With r2SCAN+rVV10, we obtain for Sr2H2S3O12 in P-1 a ρ of 3.37 g/cm^3, a decomposition energy ΔEd (compound minus competing phases) of 39 meV per atom and an E_coh of 4.72 eV per atom.